Co2MnGa in P4/mmm, started as P4/mmm (form 2) | RPA@PBEsol (remark: doubtful: it includes the strain energy of another functional's geometry) | energy relative to the P4/mmm (form 1) structure -15.59 meV/atom